Calculations on TiNb6MoC8 [Fm-3m] (spin-orbit: if heavy) with r2SCAN yield an ω_log (r2SCAN, with any SOC correction) of 25.0 meV, a clean-limit London penetration depth (r2SCAN, with any spin-orbit correction) of 55 nm, an intrinsic coherence length ξ0 (r²SCAN, SOC-corrected where applicable) of 35 nm, a relative spread of the superconducting gap over the Fermi surface (r2SCAN, with any SOC correction) of 36 % and a λ⟨ω²⟩ (r2SCAN, with any SOC correction) of 1216 meV². Calculations on tetragonal scandium nickel borocarbide [No. 139] (spin-orbit: if heavy) with r2SCAN yield an ω_log (r2SCAN, with any SOC correction) of 22.3 meV, a clean-limit London penetration depth (r2SCAN, with any spin-orbit correction) of 65 nm, an intrinsic coherence length ξ0 (r²SCAN, SOC-corrected where applicable) of 8 nm, a relative spread of the superconducting gap over the Fermi surface (r2SCAN, with any SOC correction) of 66 %, a λ⟨ω²⟩ (r2SCAN, with any SOC correction) of 1602 meV² and a defect-free depairing current density jdp of 287 MA/cm².